DFT results

Tl3FeCl5 in I422 by r²SCAN+U+rVV10 → maximum atomic magnetic moment μ_max 3.49 μB, spontaneous magnetization 0.00 T, energy of the lowest non-ferromagnetic order relative to the ferromagnetic state -1 meV per magnetic atom
VTiBr6 in P4_2/m, tetragonal by r²SCAN+U+rVV10 → maximum atomic magnetic moment μ_max 2.38 μB, spontaneous magnetization 0.00 T, energy of the lowest non-ferromagnetic order relative to the ferromagnetic state -12 meV per magnetic atom